First-principles data

Ag₂MgGeS₄ in I4̄; r2SCAN+rVV10; magnetic moment: 0.00 μB per formula unit
LaFe₂Si₂ in I4/mmm; PBE; magnetic moment: 0.00 μB per formula unit
Na₃Np₂PuSe₆ in C2/m; r2SCAN+rVV10; magnetic moment: 13.00 μB per formula unit
InN in P63/mmc; r2SCAN; magnetic moment: 0.00 μB per formula unit